Simulation summary

Co5CrAs in P4/mmm, No. 123 by r²SCAN -> V_zz(Cr) -0.43 ×10²¹ V/m², η of the EFG at Cr 0.00, magnitude of e²qQ/h at the Cr site 1.56 MHz, highest NQR transition frequency for Cr 0.779 MHz, V_zz(As) 5.73 ×10²¹ V/m², η of the EFG at As 0.00
In3AuZr2 in R-3m, No. 166 by r²SCAN (remark: doubtful) -> refractive index at 589 nm 3.368
PtAsSe4 in C2/m, No. 12 by r²SCAN+rVV10 -> cell volume per atom 22.2 Å^3/atom
AlNi15Ge4 in P4/mmm, No. 123 by r²SCAN -> N(E_F) 0.53 per eV per atom
CsBaC2O6 in C2/c, No. 15 by r²SCAN -> N(E_F) 0.54 per eV per atom
CoSr2N2 in C2/m, No. 12 by r²SCAN -> average spin moment m_s per Co site including the moments it induces 2.13 μ_B
rhombohedral ZnPrPO, electron carriers by HSE -> max. power factor/τ (T = 300 K) 26 ×10¹⁰ W/(m K² s), max. power factor/τ (T = 600 K) 59 ×10¹⁰ W/(m K² s), max. power factor/τ (T = 900 K) 83 ×10¹⁰ W/(m K² s)
amorphous ZnMgO (Zn fraction 0.8) gate dielectric on gallium nitride by r²SCAN with hybrid band edges (remark: a learned potential made the glass) -> hole barrier height 0.577 eV